First-principles data

Er5Si3 (space group P6_3/mcm); r2SCAN (remark: 4f moments left out); net magnetic moment 0.00 μB per formula unit
tin monosulfide (space group Pmn2_1); r2SCAN+rVV10; net magnetic moment 0.00 μB per formula unit
AgHg4 (space group Im-3m); r2SCAN; net magnetic moment 0.00 μB per formula unit
Sc3RhC4 (space group Immm); r2SCAN; net magnetic moment 0.00 μB per formula unit